orthorhombic Ba2TaO3N in Cmcm by r2SCAN + spin-orbit coupling -> Seebeck coefficient S (undoped, DOS scattering, 900 K) -514 uV/K
trigonal SrMg2As2 in P-3m1 by r2SCAN + spin-orbit coupling -> Seebeck coefficient S (undoped, DOS scattering, 900 K) -220 uV/K
tetragonal CuAl3P2Se2 in P-4m2 by HSE06 + spin-orbit coupling -> Seebeck coefficient S (undoped, DOS scattering, 900 K) -961 uV/K
PdTeI2 in P-1 by HSE06 + spin-orbit coupling -> Seebeck coefficient S (undoped, DOS scattering, 300 K) -325 uV/K, Seebeck coefficient S (undoped, DOS scattering, 600 K) -227 uV/K, Seebeck coefficient S (undoped, DOS scattering, 900 K) -186 uV/K